Computed values

DFT (r2SCAN) gives Ge(001) with a LaPd5 overlayer an interface energy of -0.53 J/m².
hybrid DFT (HSE06) predicts that Ba2GaTeSe5 (Cmc21) has a calculated band gap of 0.00 eV.
r²SCAN+rVV10 predicts that orthorhombic BaPd(010) deposited on rock-salt LiF(100) has a shortest distance across of 3.10 Å and an interface dipole of 0.882 eV.
r²SCAN+rVV10 predicts that C14H20N6O8S2Zn (P-1) has an elastic constant (C45) of 3.3 GPa, an elastic constant (C46) of 0.5 GPa and an elastic constant (C56) of -0.3 GPa.
DFT (r2SCAN) predicts that CaBiMgO4 (Imma) has an interband ε2 (3 eV) of 0.74 and an interband ε2 (5 eV) of 1.3.
DFT (r2SCAN) predicts that Y3Cu2In3 (P-62m) has a resistivity times mean free path along worst axis of 26.0 ×10⁻¹⁶ Ω m².
r²SCAN+U gives NiSnO3 (R3c) a Neel temperature of 51 K, a mean field temperature of 71 K, a Curie Weiss temperature of -73 K, a magnon bandwidth of 18 meV and a fastest magnon speed of 6.4 km/s.
DFT (r2SCAN) predicts that BiIn2IrO8 (Cmmm) has an electron density of states mass of 6.4 m_e, an effective density of conduction states at 300 K of 4e+20 per cm³, a distance to the next conduction band of its spin of 0.45 eV, a hole mass of 6.5 m_e, a hole density of states mass of 7.9 m_e and an effective density of valence states at 300 K of 5.5e+20 per cm³.
G0W0@r²SCAN predicts that Cu2GeTe3 (Imm2) has a lifetime of electrons at 2 eV by G0W0 of 10.7 fs, an inelastic mean free path of electrons at 2 eV by G0W0 of 3.4 nm, an inelastic mean free path of electrons at 5 eV by G0W0 of 1.6 nm, a lifetime of holes at 2 eV by G0W0 of 4.8 fs and an inelastic mean free path of holes at 2 eV by G0W0 of 0.9 nm.
r²SCAN+rVV10 predicts that Bi2TeSe6 (R-3m) has a density of 6.81 g/cm³, an energy above competing phases of 136 meV/atom, a cohesive energy of 2.76 eV/atom and a states at Fermi level of 0.48 per eV per atom.
DD-RSH-CAM predicts that an oxygen interstitial in gurimite (Ba3V2O8) has a transition level above valence band (+2/+1) of 1.82 eV, a transition level below conduction band (+2/+1) of 5.40 eV, a transition level above valence band (+1/0) of 2.15 eV, a transition level below conduction band (+1/0) of 5.07 eV, a transition level above valence band (0/-1) of 4.45 eV and a transition level below conduction band (0/-1) of 2.77 eV.
r²SCAN+rVV10 gives ordered GeSe0.5S0.5 (Pmc21) (for T = 300 K) a median speed (heat carriers along the best direction) of 1.7 km/s and a median lifetime (heat carriers along the best direction) of 12 ps.
DFT (r2SCAN) gives MgPt7 (Fm-3m) a unscreened plasma energy of free electrons of 7.00 eV, a plasmonic quality −ε1/ε2 at 633 nm of 1.3, a sunlight absorbed by an opaque piece of 21 %, a daylight through a 10 nm film of 25 % and a mean interband ε2 from 800 to 2500 nm of 48.
r²SCAN with spin–orbit coupling gives MoCoB (Pnma) (remark: The undoped crystal's own electrons and holes change the coefficient by 10 μV/K or more up to 10²¹ per cm³ at 300 K, up to 10²¹ at 600 K and up to 10²¹ at 900 K, and the second set's often at heavier doping and lower temperature too. Those values hang on the overlap, and on giving electrons and holes the same relaxation time. r2SCAN can close a real gap. HSE06 gives these bands no gap) a undoped Seebeck coefficient (300 K) of 7 μV/K, a undoped Seebeck coefficient (600 K) of 7 μV/K and a undoped Seebeck coefficient (900 K) of 4 μV/K.
DFT (r2SCAN) gives Rb2O2H2SeCl4 (Cmc21) an energy of formation of -1.34 eV per atom.
r²SCAN with HSE06 band edges gives hydrogen at an interstitial site in InGeO3 (P-31m) (under the most favorable growth conditions for the defect) a formation energy with Fermi level in mid gap of 0.15 eV.
r²SCAN with spin–orbit coupling gives K4ZnF6 (R-3c) a valence spin splitting of 0.00 meV, a valence spin splitting coefficient α of 0.00 eV Å, a conduction spin splitting of 0.00 meV and a conduction spin splitting coefficient α of 0.00 eV Å.
DFT (r2SCAN) gives Ba2Cu3O6 (Fmmm) a resistivity times mean free path along worst axis of 110 ×10⁻¹⁶ Ω m² and a spin polarisation of current of 100 %.
DFT (r2SCAN) predicts that Nb4ZnInC2 (P-6m2) has a states at the Fermi level per eV per atom of its element (Nb 4d) of 0.68, a states at the Fermi level per eV per atom of its element (Zn 3d) of 0.020, a states at the Fermi level per eV per atom of its element (In 5s) of 0.008, a states at the Fermi level per eV per atom of its element (In 5p) of 0.16 and a states at the Fermi level per eV per atom of its element (C 2p) of 0.051.
DFT (r2SCAN) predicts that FeCo5In4 (P4/mmm) has a plasma frequency of 4.02 eV, a rms Fermi velocity of 4.59 ×10⁵ m/s, a resistivity times mean free path of 14.6 ×10⁻¹⁶ Ω m², a lowest plasma frequency of 2.87 eV, a highest plasma frequency of 4.48 eV and a resistivity times mean free path along best axis of 11.8 ×10⁻¹⁶ Ω m².
DFT (r2SCAN) predicts that the Zr 3d XPS peak of monoclinic ZrO2 (P21/c) (reference: zirconium, in space group 194) has a binding energy from the valence band top of 179.62 eV, a binding energy shift of 0.82 eV, an initial state part of the shift of -1.29 eV and a screening part of the shift of 2.11 eV.
DFT (r2SCAN) predicts that Zr4Cr4Si7 (I4/mmm) has a field gradient Vzz (Cr) of -0.93 ×10²¹ V/m², a field gradient's asymmetry (Cr) of 0.40, a quadrupole coupling size (Cr) of 3.39 MHz and a highest NQR line (Cr) of 1.74 MHz.
r²SCAN with HSE06 band edges gives YPt2 on CdSe(0001) (remark: this method failed its lab check) an electron barrier of -0.44 eV and a hole barrier of 1.85 eV.
DFT (r2SCAN) predicts that Ba5Mg4Ag (P4/mmm) has a mean Bader charge (Ba) of 0.95 e, a mean Bader charge (Mg) of -0.87 e and a mean Bader charge (Ag) of -1.23 e.